Computed values

## Nb2MoIr (Fm-3m)
PBEsol results
Debye temperature from elastic constants: 375.5 K

## Al₃P₂Sb (#44)
PET-OMAD-S (machine-learned potential) results
Debye temperature from elastic constants: 395.5 K

## RbKN₆ (#97)
HSE06 results
Debye temperature from elastic constants: 265.1 K

## AlGeSb (P-3m1)
HSE06 results
Debye temperature from elastic constants: 305.9 K

## Sc₃Sb₂Se (#71)
optB88-vdW results
Debye temperature from elastic constants: 327.5 K

## strontium carbonate (#40)
PBEsol results
Debye temperature from elastic constants: 316.2 K

## Pd3ZnO6 (Cmmm)
PBEsol results
Debye temperature from elastic constants: 424.3 K

## LiRhSe₂ (#164)
PBEsol results
Debye temperature from elastic constants: 303.3 K